DFT results

Sc8Sn2SeS5 (Immm) by DFT-PBEsol → conventional cell volume (32 atoms) 615.8 Å³
CdRh2In (Fm-3m) by DFT (LDA) → unit cell volume 250.9 Å³, number of formula units Z 4
AgCN (R3m) by r2SCAN+rVV10 → unit cell volume (hexagonal axes) 150.7 Å³, number of atoms in the cell 9, volume per atom 16.74 Å³
Li3Ti8O16 (P-4m2) by CHGNet 0.3.0 (machine-learned potential) → volume of the unit cell 303.6 Å³, number of atoms in the cell 27
SrCo2(AsO4)2 (P-1) by r2SCAN+U → unit cell volume (Z = 2) 334.1 Å³
SrPdPuO6 (P-31c) by DFT (r2SCAN) → cell volume V (Z = 2) 267.8 Å³
CsS2O6 (R-3m) by MACE-MPA-0 (machine-learned potential) → unit cell volume (hexagonal axes) 628.2 Å³, number of atoms in the cell 54
Hf3TaNb2C6 (C2/m) by PET-MAD-S 1.6 (machine-learned potential) → volume of the unit cell 281.4 Å³, number of atoms in the cell 24